DFT results

## ScHf4TaGe4 (Pm)
r2SCAN meta-GGA results
volume: 18.4 Å³/atom